DFT results

SrCaAl2Ge2 (P-6m2) by anisotropic Eliashberg theory in PBEsol → superconducting temperature by anisotropic Eliashberg theory 0.9 K
Y2Co15Zn2 (R-3m), double counting: fixed, kelvin: 600 by PBEsol+DMFT at 600 K with a fixed double counting → magnetic ions' share of the states at the poorer edge of the gap by DMFT, taken as 0 if there is no gap or a wide band sets it 0.0 %
LuAgCd3Te5 (P3m1) by HSE06 → calculated least direct gap 1.66 eV
CaCu3Co4O12 (Immm) by r2SCAN → volume 9.4 Å³ per atom
C2H4N3S2Cl (P-1) by r2SCAN+D4 → density 1.82 g/cm³, energy above competing phases 116 meV/atom
aluminum antimonide (AlSb) (F-43m) by GW (G0W0@PBE) → calculated band gap 1.75 eV; vs measured: band gap 1.65 eV (indirect)
Sn4S7Se (Cm), sheet, 2 layers by PBE+D3(BJ) → hole mass (harmonic mean over directions) 0.426 m_e
Li2Cr3NbO8 (P6_3mc) by r2SCAN+U → density 4.59 g/cm³, energy above competing phases 4 meV/atom